{"compound": "Ga3AlTi2Lu", "space_group": "Fmm2, orthorhombic", "method": "r2SCAN+SOC", "average volume per atom [Å³ per atom]": 17.3}
{"compound": "C4H12Br6O4Ta2", "space_group": "P-1", "system": "at 1 GPa", "method": "LDA", "remark": "doubtful", "electron effective mass [m0]": 5.61}
{"compound": "amorphous Sn57Zn43 oxide", "method": "r2SCAN+rVV10", "remark": "a learned potential made the glass", "harmonic specific heat at 500 K [J/(g K)]": 0.477, "harmonic specific heat at 600 K [J/(g K)]": 0.492}
{"compound": "CaFr2At4", "space_group": "I4/mmm, tetragonal", "method": "HSE06", "calculated lowest direct bandgap [eV]": 3.79}
{"compound": "V5Si3 on top of Ga2AsP(001)", "method": "r2SCAN", "interfacial energy γ [J m⁻²]": 1.28}
{"compound": "In2Ca5As6", "space_group": "Pbam, orthorhombic", "method": "r2SCAN+rVV10", "electron effective mass [m0]": 0.34}
{"compound": "L11 CuPt", "space_group": "R-3m, rhombohedral", "method": "r2SCAN", "modulus of elasticity in shear [GPa]": 81.6, "Young's modulus [GPa]": 218, "Poisson's ratio ν": 0.33, "calculated density [g/cm^3]": 15.8, "bulk modulus [GPa]": 219, "universal elastic anisotropy index": 0.87, "experiment": "CuPt (rhombohedral mineral, R-3m): density = 15.63 g/cm³ (calculated from X-ray cell)"}
{"compound": "Sc2CrFeSi2C", "space_group": "Cm", "method": "r2SCAN", "plasma frequency ω_p [eV]": 2.10, "√⟨v_F²⟩ [×10⁵ m/s]": 2.36, "interconnect figure of merit ρλ [×10⁻¹⁶ Ω m²]": 28.1, "minimum unscreened plasma frequency [eV]": 1.32, "maximum plasma frequency [eV]": 2.76, "ρ × λ (best axis) [×10⁻¹⁶ Ω m²]": 17.0}
{"compound": "amorphous Al2O3 covered by Cu3Hf", "method": "r2SCAN with HSE06 band edges", "remark": "a learned potential made the glass; doubtful", "Φ_Bp [eV]": 4.329}
{"compound": "Ga4Mg3", "space_group": "Immm, orthorhombic", "method": "r2SCAN", "remark": "elastically unstable", "elastic stiffness C44 [GPa]": 15.4, "elastic stiffness C55 [GPa]": -3.1, "elastic stiffness C66 [GPa]": 18.8}
{"compound": "PaSrTl2Br8", "space_group": "P2/m, monoclinic", "method": "HSE06", "calculated energy band gap [eV]": 3.27}
{"compound": "IrRuCa2O6", "space_group": "C2/m, monoclinic", "system": "double counting: fixed, bands: pbesol, kelvin: 600", "method": "PBEsol+DMFT at 600 K with a fixed double counting", "magnetic-ion character at the poorer band edge in DMFT, set to 0 if gapless or if a wide band determines the gap [%]": 0.00}
{"compound": "SnTl2LiBr6", "space_group": "P21/c, monoclinic", "method": "r2SCAN+rVV10", "electric field gradient V_zz at Li [×10²¹ V/m²]": -0.015, "EFG asymmetry parameter η at the Li site": 0.34, "abs(C_Q) for Li [MHz]": 0.014, "highest pure quadrupole resonance frequency of lithium [MHz]": 0.007, "electric field gradient V_zz at Tl [×10²¹ V/m²]": -3.40, "EFG asymmetry parameter η at the Tl site": 0.95}
{"compound": "Sn2Rh", "space_group": "Cmce, orthorhombic", "system": "-1% [100] uniaxial strain", "method": "PBEsol", "energy relative to the unstrained structure [meV/atom]": 0.908, "axial stress under uniaxial loading (tensile positive) [GPa]": -1.386}
{"compound": "PtCo5", "space_group": "Cmmm, orthorhombic", "method": "r2SCAN", "Co–Co nearest-neighbor distance [Å]": 2.46, "shortest Co–Pt bond length [Å]": 2.55}
{"compound": "TiSiS", "space_group": "P4/nmm", "method": "r2SCAN", "net magnetic moment μ [μB/atom]": 0.00}
{"compound": "Ga2TlRbBr8", "space_group": "R-3, rhombohedral", "method": "r2SCAN+rVV10", "electric field gradient V_zz at Rb [×10²¹ V/m²]": -2.14, "EFG asymmetry parameter η at the Rb site": 0.00, "abs(C_Q) for Rb [MHz]": 6.90, "highest pure quadrupole resonance frequency of rubidium [MHz]": 3.45, "electric field gradient V_zz at Tl [×10²¹ V/m²]": 0.37, "EFG asymmetry parameter η at the Tl site": 0.00}
{"compound": "Ir6TiSc5", "space_group": "Immm, orthorhombic", "method": "r2SCAN", "ρ × λ (worst axis) [×10⁻¹⁶ Ω m²]": 37.3}
{"compound": "GaPd3Sr6", "space_group": "P21/m, monoclinic", "method": "r2SCAN", "Sr 4d PDOS at E_F (states/eV/Sr atom)": 0.47, "Pd 4d PDOS at E_F (states/eV/Pd atom)": 0.085, "Ga 4s PDOS at E_F (states/eV/Ga atom)": 0.037, "Ga 4p PDOS at E_F (states/eV/Ga atom)": 0.84}
{"compound": "HgCd2Te3", "space_group": "Cmc21, orthorhombic", "method": "PBEsol", "lowest ω_opt(Γ) (< 0 if imaginary) [cm⁻¹]": 22.37, "average lattice thermal conductivity at 300 K [W/mK]": 1.620, "directionally averaged lattice thermal conductivity at 300 K without isotope scattering [W/mK]": 1.626}
{"compound": "Ga2Ca3", "space_group": "Immm, orthorhombic", "method": "r2SCAN", "Bader volume averaged over Ca sites [Å³]": 16.8, "Bader volume averaged over Ga sites [Å³]": 42.5}
{"compound": "RuSc2P", "space_group": "Amm2, orthorhombic", "method": "r2SCAN", "formation enthalpy [eV atom⁻¹]": -1.00}
{"compound": "ThCu2K2S4", "space_group": "C2/m, monoclinic", "method": "r2SCAN", "one-dimensional r.m.s. amplitude of vibration of potassium atoms at 0 K [Å]": 0.064, "one-dimensional r.m.s. amplitude of vibration of copper atoms at 0 K [Å]": 0.055, "one-dimensional r.m.s. amplitude of vibration of thorium atoms at 0 K [Å]": 0.031, "one-dimensional r.m.s. amplitude of vibration of sulfur atoms at 0 K [Å]": 0.053}
{"compound": "Mg2BaF7", "space_group": "Cmmm, orthorhombic", "method": "r2SCAN", "hole mass parallel to the c-axis [m0]": 4.9, "hole effective mass along a [m0]": 5.6, "hole effective mass along b [m0]": 13}
{"compound": "Re2NaK3O9", "space_group": "P63/mmc, hexagonal", "method": "r2SCAN", "Bader volume averaged over K sites [Å³]": 19.1, "Bader volume averaged over Na sites [Å³]": 7.8, "Bader volume averaged over Re sites [Å³]": 8.9, "Bader volume averaged over O sites [Å³]": 15.6}
{"compound": "HgMgSe (Hg content 56.25%)–ZnTe heterointerface, (001) orientation, at the in-plane lattice constant of ZnTe", "method": "HSE06 + SOC", "CBO (second layer − the first layer) [eV]": 1.552, "VBO (first layer − the second layer) [eV]": -0.712, "calculated bandgap of the first layer [eV]": 1.149, "calculated bandgap of the second layer [eV]": 1.989}
{"compound": "Mg3Se2S", "space_group": "Cc, monoclinic", "system": "N-on-S substitution", "method": "r2SCAN+rVV10 with HSE06 band edges", "remark": "further charges may be stable", "unpaired electron count at charge 0": 1, "unpaired electron count at charge -1": 0.00}
{"compound": "Mn5Ti4Zr", "space_group": "P4/mmm, tetragonal", "method": "r2SCAN", "wavelength of the dip in reflectivity [nm]": 550, "reflectivity at the bottom of the spectral dip [%]": 43}
{"compound": "GeCl3F3Si", "space_group": "C2/m", "system": "at 4 GPa", "method": "HSE06+D3", "calculated energy band gap [eV]": 6.34}
{"compound": "Cu3AgO2", "space_group": "R-3m, rhombohedral", "system": "temperature: 600, bands: hse06, carriers: electrons, doping: 19", "method": "AMSET without the carriers' screening of phonons (r2SCAN's bands fitted to HSE06's, with spin-orbit coupling)", "AMSET-predicted Seebeck coefficient α at 600 K for 10¹⁹ cm⁻³ electron doping [μV K⁻¹]": -443, "peak n-type thermoelectric power factor S²σ at 600 K from AMSET [μW/(cm K²)]": 10.8, "AMSET power factor at 600 K and optimal electron doping along the most favourable axis [μW/(cm K²)]": 13.4, "ratio of the maximum n-type power factor along the best axis to the worst-axis power factor at the same carrier concentration (AMSET, 600 K)": 1.4, "ZT at optimal n-type doping (T = 600 K, assumed κ_L)": 0.49}
{"compound": "Cd2Zn3MgS2Se4", "space_group": "Cm, monoclinic", "method": "PBEsol+D3(BJ)", "calculated direct gap E_g,dir [eV]": 1.019}
{"compound": "Nb2Te3", "space_group": "C2/m", "method": "PBEsol+DMFT at 600 K with a fixed double counting, paramagnetic", "PM-state E_gap (DMFT) [eV]": 0.0, "DFT+DMFT mass enhancement factor": 1.11, "γ_DMFT per f.u. [mJ/(mol K²)]": 6.4, "largest unscreened (instantaneous) local moment along one axis within DMFT [μB]": 1.75, "largest long-time local moment (z component, paramagnetic DMFT) [μB]": 0.14}